DFT results

With MPB, on r2SCAN+rVV10 with the gap of HSE06, we obtain for SnGeO3 (space group R-3) a smallest centre-to-centre separation of a waveguide pair at λ = 633 nm of 948 nm.